Calculated properties

crystal & symmetry & method & result \\
\hline
Ca5RhPd4 & P4/mmm & DFT (r2SCAN) & electric field gradient V_zz at Rh 0.42 ×10²¹ V/m²; Rh quadrupolar asymmetry parameter η_Q 0.00 \\
Zr2Ni3Si & P6_3/mmc & DFT (r2SCAN) & electric field gradient V_zz at Zr -2.41 ×10²¹ V/m²; Zr quadrupolar asymmetry parameter η_Q 0.00; Zr NQCC (absolute value) 10.3 MHz; highest ν_NQR(Zr) 3.08 MHz; electric field gradient V_zz at Ni 1.21 ×10²¹ V/m²; Ni quadrupolar asymmetry parameter η_Q 0.94 \\